Simulation summary

tetragonal calcium iron oxide Ca$_2$FeO$_4$ [No. 139] by r2SCAN+U → absorption of a small sphere in water (400 to 700 nm) 7.4 μm²/μm³, absorption of a small sphere in water (700 to 1350 nm) 18 μm²/μm³
orthorhombic Hf$_3$Ga intermetallic [No. 63] by r²SCAN → absorption of a small sphere in water (400 to 700 nm) 17 μm²/μm³, absorption of a small sphere in water (700 to 1350 nm) 5.6 μm²/μm³
Sc8CN3S3 [R-3m] by r²SCAN → absorption of a small sphere in water (400 to 700 nm) 16 μm²/μm³, absorption of a small sphere in water (700 to 1350 nm) 16 μm²/μm³
Nb5Sb [Cmmm] by r²SCAN → absorption of a small sphere in water (400 to 700 nm) 11 μm²/μm³, absorption of a small sphere in water (700 to 1350 nm) 3.5 μm²/μm³
cubic Rh$_3$Pt intermetallic [No. 221] by r²SCAN → absorption of a small sphere in water (400 to 700 nm) 6.9 μm²/μm³, absorption of a small sphere in water (700 to 1350 nm) 1.4 μm²/μm³
monoclinic ordered RhGe$_{0.75}$Si$_{0.25}$ [No. 6] by r²SCAN → absorption of a small sphere in water (400 to 700 nm) 10 μm²/μm³, absorption of a small sphere in water (700 to 1350 nm) 4.8 μm²/μm³
monoclinic zirconium nickel silicide Zr$_2$NiSi$_2$ [No. 12] by r²SCAN → absorption of a small sphere in water (400 to 700 nm) 14 μm²/μm³, absorption of a small sphere in water (700 to 1350 nm) 5.0 μm²/μm³
Sr4ZnSi3 [Pmm2] by r²SCAN → absorption of a small sphere in water (400 to 700 nm) 15 μm²/μm³, absorption of a small sphere in water (700 to 1350 nm) 6.7 μm²/μm³
orthorhombic Hf$_2$Zr intermetallic [No. 63] by r²SCAN → absorption of a small sphere in water (400 to 700 nm) 11 μm²/μm³, absorption of a small sphere in water (700 to 1350 nm) 4.1 μm²/μm³
tetragonal RhPt$_2$Zn$_3$ intermetallic [No. 123] by r²SCAN → absorption of a small sphere in water (400 to 700 nm) 19 μm²/μm³, absorption of a small sphere in water (700 to 1350 nm) 5.2 μm²/μm³
YPtCuSi2 [I-4m2] by r²SCAN → absorption of a small sphere in water (400 to 700 nm) 18 μm²/μm³, absorption of a small sphere in water (700 to 1350 nm) 7.1 μm²/μm³
tetragonal PdCuSn$_4$ intermetallic [No. 140] by r²SCAN → absorption of a small sphere in water (400 to 700 nm) 9.7 μm²/μm³, absorption of a small sphere in water (700 to 1350 nm) 2.5 μm²/μm³
orthorhombic Au$_2$InBi intermetallic [No. 59] by r²SCAN → absorption of a small sphere in water (400 to 700 nm) 15 μm²/μm³, absorption of a small sphere in water (700 to 1350 nm) 2.5 μm²/μm³
BaZnGe [P-6m2] by r²SCAN → absorption of a small sphere in water (400 to 700 nm) 13 μm²/μm³, absorption of a small sphere in water (700 to 1350 nm) 4.1 μm²/μm³
orthorhombic ScMg$_3$Pt$_3$ intermetallic [No. 65] by r²SCAN → absorption of a small sphere in water (400 to 700 nm) 24 μm²/μm³, absorption of a small sphere in water (700 to 1350 nm) 4.6 μm²/μm³
Ba2Ga5Ge3 [P-4m2] by r²SCAN → absorption of a small sphere in water (400 to 700 nm) 11 μm²/μm³, absorption of a small sphere in water (700 to 1350 nm) 3.6 μm²/μm³
cubic ZrCuAgAl intermetallic [No. 216] by r²SCAN → absorption of a small sphere in water (400 to 700 nm) 15 μm²/μm³, absorption of a small sphere in water (700 to 1350 nm) 7.0 μm²/μm³
Sr4NiFe3O12 [Im-3m] by r2SCAN+U → absorption of a small sphere in water (400 to 700 nm) 18 μm²/μm³, absorption of a small sphere in water (700 to 1350 nm) 17 μm²/μm³
hexagonal Ca$_2$PdIn$_3$ intermetallic [No. 194] by r²SCAN → absorption of a small sphere in water (400 to 700 nm) 21 μm²/μm³, absorption of a small sphere in water (700 to 1350 nm) 5.2 μm²/μm³
tetragonal TiCuAl$_2$ intermetallic [No. 123] by r²SCAN → absorption of a small sphere in water (400 to 700 nm) 15 μm²/μm³, absorption of a small sphere in water (700 to 1350 nm) 7.0 μm²/μm³
Y2ZrCu4Si4 [Immm] by r²SCAN → absorption of a small sphere in water (400 to 700 nm) 12 μm²/μm³, absorption of a small sphere in water (700 to 1350 nm) 5.6 μm²/μm³
hexagonal La$_2$ZnAl$_3$ intermetallic [No. 194] by r²SCAN → absorption of a small sphere in water (400 to 700 nm) 12 μm²/μm³, absorption of a small sphere in water (700 to 1350 nm) 4.4 μm²/μm³
CaPt2GaGe [P4/nmm] by r²SCAN → absorption of a small sphere in water (400 to 700 nm) 30 μm²/μm³, absorption of a small sphere in water (700 to 1350 nm) 5.6 μm²/μm³
cubic Mn$_7$Co intermetallic [No. 229] by r²SCAN → absorption of a small sphere in water (400 to 700 nm) 15 μm²/μm³, absorption of a small sphere in water (700 to 1350 nm) 8.9 μm²/μm³
NaCeAu2P2 [P-3m1] by r²SCAN → absorption of a small sphere in water (400 to 700 nm) 12 μm²/μm³, absorption of a small sphere in water (700 to 1350 nm) 2.8 μm²/μm³
hexagonal lanthanum nickel phosphide LaNiP [No. 194] by r²SCAN → absorption of a small sphere in water (400 to 700 nm) 16 μm²/μm³, absorption of a small sphere in water (700 to 1350 nm) 7.1 μm²/μm³
monoclinic bismuth iridium telluride BiIrTe [No. 14] by r2SCAN+rVV10 → absorption of a small sphere in water (400 to 700 nm) 7.9 μm²/μm³, absorption of a small sphere in water (700 to 1350 nm) 1.7 μm²/μm³
orthorhombic vanadium carbide V$_3$C [No. 62] by r²SCAN → absorption of a small sphere in water (400 to 700 nm) 10 μm²/μm³, absorption of a small sphere in water (700 to 1350 nm) 3.6 μm²/μm³
cubic Y$_{12}$Pd$_6$Bi intermetallic [No. 204] by r²SCAN → absorption of a small sphere in water (400 to 700 nm) 19 μm²/μm³, absorption of a small sphere in water (700 to 1350 nm) 5.3 μm²/μm³
Pd6Sn2Se [P-62m] by r²SCAN → absorption of a small sphere in water (400 to 700 nm) 21 μm²/μm³, absorption of a small sphere in water (700 to 1350 nm) 4.7 μm²/μm³
orthorhombic zirconium rhodium silicide Zr$_2$Rh$_3$Si$_4$ [No. 64] by r²SCAN → absorption of a small sphere in water (400 to 700 nm) 15 μm²/μm³, absorption of a small sphere in water (700 to 1350 nm) 4.4 μm²/μm³
monoclinic lanthanum rhenium bromide La$_4$ReBr$_5$ [No. 12] by r2SCAN+rVV10 → absorption of a small sphere in water (400 to 700 nm) 11 μm²/μm³, absorption of a small sphere in water (700 to 1350 nm) 2.3 μm²/μm³